Crystal	Theory	Remark	Result
glassy Zr–W–Al (67 at.% Zr, 28 at.% W and 5 at.% Al)	DFT-r2SCAN	a learned potential made the glass; some cells are partly ordered	harmonic heat capacity (500 K) 0.215 J/(g K); harmonic heat capacity (600 K) 0.217 J/(g K)
amorphous B47N29Si24 at 2.443 g/cm³	r2SCAN+rVV10	a learned potential made the glass	harmonic heat capacity (100 K) 0.220 J/(g K); harmonic heat capacity (150 K) 0.403 J/(g K); harmonic heat capacity (200 K) 0.574 J/(g K); harmonic heat capacity (250 K) 0.723 J/(g K); harmonic heat capacity (300 K) 0.851 J/(g K); harmonic heat capacity (400 K) 1.05 J/(g K)
Ge–As–S glass (8 at.% Ge, 12 at.% As and 80 at.% S)	r2SCAN+rVV10	a learned potential made the glass	harmonic heat capacity (500 K) 0.588 J/(g K); harmonic heat capacity (600 K) 0.596 J/(g K)
tin gallium zinc oxide glass (Ga/(Sn+Ga+Zn) = 0.33, Zn/(Sn+Ga+Zn) = 0.33)	r2SCAN+rVV10	a learned potential made the glass	harmonic heat capacity (500 K) 0.514 J/(g K); harmonic heat capacity (600 K) 0.530 J/(g K)